Simulation summary

AM05 gives MnGaGe [P4/nmm, No. 129] a conventional cell volume of 86.36 Å³ and a number of formula units Z of 2.
r2SCAN gives YMgO [Cmce, No. 64] a conventional cell volume of 504.0 Å³, a number of formula units Z of 8 and a volume per atom of 21.00 Å³.
HSE06 predicts that Al6MoO12 [R-3, No. 148] has a conventional cell volume (hexagonal axes) of 511.0 Å³ and a number of formula units Z of 3.
r2SCAN0 gives FeCr2O4 [Fd-3m] a conventional cell volume of 581.8 Å³ and a number of formula units Z of 8.